With DFT (PBEsol), we obtain for Au1 Ni1 Pd1 Ti1 (I-4m2) a calculated bandgap of 0.00 eV. With hybrid DFT (HSE06), we obtain for F6 Mg1 Na2 Pb1 (R3) a calculated bandgap of 6.15 eV. Calculations on Hf1 Pt3 Sb2 Sc2 Sn1 (I-4m2) with an optimally tuned hybrid with spin-orbit coupling yield a calculated bandgap of 0.88 eV. Calculations on the (100) surface of FeCoGa (I4mm) (7.1 Å film) with BEEF-vdW yield a calculated bandgap of 0.00 eV. Calculations on C14 Laves phase DyRe2 with DFT (r2SCAN) (remark: 4f levels left out) yield a calculated bandgap of 0.00 eV. With hybrid DFT (HSE06), we obtain for K1 Sb1 Tl2 (Cmcm) a calculated bandgap of 0.00 eV. With rSCAN, we obtain for Cd1 Ge1 Se4 Zn1 (I-4) (+2.4% uniaxial strain along [100], other dimensions held) a calculated bandgap of 1.22 eV. With M06-SX, we obtain for Ga3Al2AsBi4 (Imm2) a calculated bandgap of 0.00 eV. Calculations on B1 Cl5 Ge1 H3 N1 Si1 (P21/m) with B3LYP yield a calculated bandgap of 6.62 eV. Calculations on C9H10N4O2S (P-1) with hybrid DFT (HSE06) yield a calculated bandgap of 3.86 eV. With PBEsol+D3(BJ), we obtain for orthorhombic SiS2 a calculated bandgap of 2.85 eV. With r2SCAN+D3(BJ), we obtain for α-KrF2 a calculated bandgap of 3.52 eV. Calculations on Rb4HCl2Br (P2/m) (-0.5% uniaxial strain along [100]) with hybrid DFT (HSE06) yield a calculated bandgap of 4.46 eV. With HSE06+D3(BJ), we obtain for S (Pnnm) (+0.8% biaxial strain in the (010) plane) a calculated bandgap of 3.22 eV. Experiment gives unstrained S (orthorhombic, Fddd) a band gap of 2.6 eV. With hybrid DFT (HSE06), we obtain for Na5CaH7 (Cmcm) a calculated bandgap of 4.19 eV. Calculations on F4 K2 Pb1 (Pbam) with hybrid DFT (HSE06) yield a calculated bandgap of 5.10 eV. Calculations on a Cu1 Pd8(1 1 0) slab (I4/mmm) (11.5 Å film) with r2SCAN+SOC yield a calculated bandgap of 0.00 eV. With r2SCANh, we obtain for Cs2CuCl4 (Pnma) a calculated bandgap of 2.01 eV. With hybrid DFT (HSE06), we obtain for Al1 O4 V1 (P-1) a calculated bandgap of 4.72 eV. With hybrid DFT (HSE06), we obtain for K2MgZn2Se4 (C2/m) a calculated bandgap of 2.95 eV. With DD-RSH-CAM, we obtain for Cs1 K1 N4 Nb1 V1 (F-43m) (1 + 1 superlattice) a calculated bandgap of 2.03 eV. Calculations on As4 Fe1 La2 Ni3 (P-4m2) with DFT (r2SCAN) yield a calculated bandgap of 0.00 eV. With DFT (r2SCAN), we obtain for Ta1 W3 (Immm) a calculated bandgap of 0.00 eV. Calculations on Mg2 O4 Sn1 (C2/m) (+1.5% uniaxial strain along [100], other dimensions held) with DFT (PBEsol) yield a calculated bandgap of 2.33 eV. Calculations on Co2 Cu1 Nb1 (Fm-3m) (-0.75% biaxial strain in the (001) plane) with mBEEF yield a calculated bandgap of 0.00 eV. With DD-PBE0, we obtain for Rb3 Se1 Ta1 Te3 (R3m) a calculated bandgap of 2.69 eV. With hybrid DFT (HSE06), we obtain for Ho6 O12 Ru1 (R-3) (remark: 4f levels left out) a calculated bandgap of 1.00 eV. Calculations on Ag2CdSiTe4 (I-42m) with GW (G0W0 from r2SCAN) yield a calculated bandgap of 1.19 eV. Calculations on Ba2 Ca1 I2 S2 (I4/mmm) with hybrid DFT (HSE06) yield a calculated bandgap of 3.82 eV. Calculations on Hg6 Te7 Zn1 (R3m) with SOGGA11-X yield a calculated bandgap of 1.41 eV. Calculations on Zr2Ni15Zn2 (R-3m) with DFT (r2SCAN) yield a calculated bandgap of 0.00 eV. Calculations on B4 Ta1 Ti1 (P6/mmm) with hybrid DFT (HSE06) yield a calculated bandgap of 0.00 eV.